Computed values

We ran DFT (r2SCAN) on Ca3Cr2O5 (Immm) and found that its unit-cell volume is 248.6 Å³ and its number of formula units Z is 2.